{"formula": "Ca2MgGa6", "sg": "P-3m1", "xc": "r²SCAN", "calculated band-gap energy [eV]": 0.00}
{"formula": "orthorhombic Ag3La4Pd", "sg": "Pmm2", "case": "biaxially strained by +1.5% in the (001) plane, cell otherwise fixed", "xc": "HISS+SOC", "calculated band-gap energy [eV]": 0.00}